First-principles data

Formula	Space group	Theory	Result
MnFe2TcO6	R32	r2SCAN+U	cell volume V (hexagonal axes, Z = 6) 639.6 Å³
monoclinic CuHgAlCl6	C2	r2SCAN+D4	volume of the unit cell (Z = 2) 477.4 Å³; volume per atom 26.52 Å³